Q: What does r²SCAN give for anatase HfO2 in I41/amd (temperature: 300)?
A: The lattice thermal conductivity along c at 300 K by the Boltzmann equation in r2SCAN is 9.79 W/(m K) and the ratio of the lattice thermal conductivity to the linear expansion at 300 K in r2SCAN is 9.56 MW/m.
As measured, HfO2 (phase not stated) has a thermal conductivity of 1.14 W/(m K) (298 to 698 K).

Q: What does r²SCAN give for cubic LiLuFeH₆ in F4̄3m, #216 (temperature: 300)?
A: The lattice thermal conductivity along c at 300 K by the Boltzmann equation in r2SCAN is 6.15 W/(m K).

Task: estimate the r2SCAN+rVV10 result for tetragonal Be₂SiS₄ in P4̄2m, #111 (temperature: 300).
Answer: lattice thermal conductivity along c at 300 K by the Boltzmann equation in r2SCAN 14.55 W/(m K)

Task: estimate the r2SCAN+rVV10 result for K5SnP3 in P21/c (temperature: 300).
Answer: lattice thermal conductivity along c at 300 K by the Boltzmann equation in r2SCAN 0.64 W/(m K)

Q: What does r²SCAN give for tetragonal Ag₂MgSiSe₄ in I4̄, #82 (temperature: 300)?
A: The lattice thermal conductivity along c at 300 K by the Boltzmann equation in r2SCAN is 0.46 W/(m K).

Task: estimate the r2SCAN+rVV10 result for HgCd2ZnSe4 in Pmn21 (temperature: 300).
Answer: lattice thermal conductivity along c at 300 K by the Boltzmann equation in r2SCAN 1.20 W/(m K)

Q: What does r²SCAN give for orthorhombic In₄Se₃ (tetraindium triselenide) in Pnnm, #58 (temperature: 300)?
A: The lattice thermal conductivity along c at 300 K by the Boltzmann equation in r2SCAN is 1.08 W/(m K).
As measured, In4Se3 (Pnnm) has a thermal conductivity of 1 W/(m K) (polycrystal, 298 K, spark plasma sintered, micron-sized grains).

Q: What does r²SCAN give for ZnInAl3As4Se in Cm (temperature: 300)?
A: The lattice thermal conductivity along c at 300 K by the Boltzmann equation in r2SCAN is 11.09 W/(m K).